| formula | symmetry | case | functional | result |
|---|---|---|---|---|
| cinnabar-type CdTe | - | shear strain of +3.6% between the [11-20] and [0001] directions | WC | median of the optical transition energies 3.167 eV |
| chalcopyrite AgAlSe2 | - | -1% uniaxial deformation along [001] | r²SCAN | median of the optical transition energies 5.857 eV; E(ε) − E(0) 0.223 meV/atom; uniaxial normal stress (compression negative) -0.282 GPa |
| monoclinic NaBe2Zn2P3 | C2/m, monoclinic | R-3m-ordered, unlike-pair fraction 67% | PBE0-1/3 | median of the optical transition energies 6.496 eV |
| Ag4C4N4Te3S | Pm | - | Hartree-Fock | median of the optical transition energies 13.03 eV |
| tetragonal LaScVAsO8 | I-4m2, tetragonal | - | HSE06 | median of the optical transition energies 9.924 eV; mixing enthalpy with respect to I-4m2 Sc2VAsO8 and I-4m2 La2VAsO8 46.37 meV/atom |
| tetragonal Cs2TlCl5 | I4mm, tetragonal | - | AM05 | median of the optical transition energies 8.514 eV |
| orthorhombic InAl3As3P | Amm2, orthorhombic | shear strain of +3% between the [100] and [001] directions | mTASK | median of the optical transition energies 5.944 eV |
| trigonal K6OSe2 | P-3m1, trigonal | - | mBJ | median of the optical transition energies 7.466 eV |
| monoclinic CaBiSbO4 | Cm, monoclinic | superlattice with 1/1 periodicity | TASK | median of the optical transition energies 7.897 eV |